We ran DFT-r2SCAN on K7BaY2B15O30 in R32 and found that its mean Bader charge (K) is 0.88 e, its mean Bader charge (Ba) is 1.67 e, its mean Bader charge (Y) is 2.34 e, its mean Bader charge (B) is 2.41 e and its mean Bader charge (O) is -1.62 e. We ran DFT-r2SCAN on Zn8Zr3Y in P3m1 and found that its mean Bader charge (Y) is 1.44 e, its mean Bader charge (Zr) is 1.06 e and its mean Bader charge (Zn) is -0.58 e. When Ir2TiZrLa in I-4m2 is calculated with DFT-r2SCAN, the mean Bader charge (La) is 1.48 e, the mean Bader charge (Zr) is 1.44 e, the mean Bader charge (Ti) is 1.32 e and the mean Bader charge (Ir) is -2.12 e. We ran DFT-r2SCAN on Zr5Sb3 in Pnma and found that its mean Bader charge (Zr) is 1.03 e and its mean Bader charge (Sb) is -1.71 e. We ran DFT-r2SCAN on ZnCuMg in Imma and found that its mean Bader charge (Mg) is 1.55 e, its mean Bader charge (Cu) is -0.90 e and its mean Bader charge (Zn) is -0.65 e. We ran DFT-r2SCAN on Mg5CuZn4 in P4/mmm and found that its mean Bader charge (Mg) is 1.55 e, its mean Bader charge (Cu) is -1.68 e and its mean Bader charge (Zn) is -1.51 e. We ran DFT-r2SCAN on CoVHf in Amm2 and found that its mean Bader charge (Hf) is 1.21 e, its mean Bader charge (V) is 0.05 e and its mean Bader charge (Co) is -1.26 e. We ran DFT-r2SCAN on SnMg in Amm2 and found that its mean Bader charge (Mg) is 1.40 e and its mean Bader charge (Sn) is -1.40 e. We ran DFT-r2SCAN on TlRhS2O8 in C2/m and found that its mean Bader charge (Tl) is 0.90 e, its mean Bader charge (Rh) is 1.58 e, its mean Bader charge (S) is 4.05 e and its mean Bader charge (O) is -1.32 e. When Li2CaNbF8 in I-4 is calculated with DFT-r2SCAN, the mean Bader charge (Li) is 0.92 e, the mean Bader charge (Ca) is 1.70 e, the mean Bader charge (Nb) is 2.74 e and the mean Bader charge (F) is -0.78 e. We ran DFT-r2SCAN on Zn2Ag4Zr3 in Cccm and found that its mean Bader charge (Zr) is 1.17 e, its mean Bader charge (Ag) is -0.72 e and its mean Bader charge (Zn) is -0.31 e. We ran DFT-r2SCAN on PtRh3Ni in C2/m and found that its mean Bader charge (Ni) is 0.33 e, its mean Bader charge (Rh) is 0.02 e and its mean Bader charge (Pt) is -0.39 e. When Al6V2Hf3 in Pmmn is calculated with DFT-r2SCAN, the mean Bader charge (Hf) is 1.07 e, the mean Bader charge (V) is 0.09 e and the mean Bader charge (Al) is -0.57 e. We ran DFT-r2SCAN on SnSc7 in Fm-3m and found that its mean Bader charge (Sn) is -2.40 e. We ran DFT-r2SCAN on Al3Zn3Sc2 in Pmmm and found that its mean Bader charge (Sc) is 1.37 e, its mean Bader charge (Zn) is -0.71 e and its mean Bader charge (Al) is -0.20 e. We ran DFT-r2SCAN on Al4BaAs2O12 in I4/m and found that its mean Bader charge (Ba) is 1.68 e, its mean Bader charge (Al) is 2.59 e, its mean Bader charge (As) is 2.90 e and its mean Bader charge (O) is -1.49 e. We ran DFT-r2SCAN on Co2Pt in I4/mmm and found that its mean Bader charge (Co) is 0.27 e and its mean Bader charge (Pt) is -0.54 e. When ZnNa2Cl2F2 in C2/m is calculated with DFT-r2SCAN, the mean Bader charge (Na) is 0.90 e, the mean Bader charge (Zn) is 1.36 e, the mean Bader charge (Cl) is -0.75 e and the mean Bader charge (F) is -0.82 e. When CmIr2 in Fd-3m is calculated with DFT-r2SCAN, the mean Bader charge (Cm) is 1.44 e and the mean Bader charge (Ir) is -0.72 e. When SnAg2TlCl8 in P-1 is calculated with r2SCAN+rVV10, the mean Bader charge (Tl) is 0.97 e, the mean Bader charge (Ag) is 0.67 e, the mean Bader charge (Sn) is 2.11 e and the mean Bader charge (Cl) is -0.55 e. When AgSbBr4 in C2/c is calculated with r2SCAN+rVV10, the mean Bader charge (Ag) is 0.53 e, the mean Bader charge (Sb) is 1.40 e and the mean Bader charge (Br) is -0.48 e. When K4FrI5 in Immm is calculated with r2SCAN+rVV10, the mean Bader charge (Fr) is 0.80 e, the mean Bader charge (K) is 0.84 e and the mean Bader charge (I) is -0.83 e. We ran r2SCAN+rVV10 on SnKSbTe3 in P21/m and found that its mean Bader charge (K) is 0.81 e, its mean Bader charge (Sn) is 0.47 e, its mean Bader charge (Sb) is 0.71 e and its mean Bader charge (Te) is -0.66 e. We ran DFT-r2SCAN on SnCaSr in P21/m and found that its mean Bader charge (Sr) is 1.33 e, its mean Bader charge (Ca) is 1.29 e and its mean Bader charge (Sn) is -2.62 e.